First-principles data

| crystal | symmetry | functional | remark | result |
|---|---|---|---|---|
| amorphous zinc tungsten gallium oxide (Zn$_{0.65}$W$_{0.2}$Ga$_{0.15}$O$_{1.475}$) | - | r²SCAN+rVV10 | a learned potential made the glass | isochoric specific heat capacity from harmonic phonons at 500 K 0.487 kJ/(kg K); isochoric specific heat capacity from harmonic phonons at 600 K 0.503 kJ/(kg K) |
| SrRh3Si2 | Imma | r²SCAN | - | shear modulus G 86 GPa; modulus of elasticity 218 GPa |
| Mn2MoSe4 | P1 | r²SCAN | - | average QTAIM atomic volume of Mn 11.1 Å^3; average QTAIM atomic volume of Mo 14.9 Å^3; average QTAIM atomic volume of Se 29.3 Å^3 |
| Mn1 O8 Pd3 | R$\bar{3}$m | r²SCAN | - | specific heat c$_v$ at 298 K 0.417 kJ/(kg K) |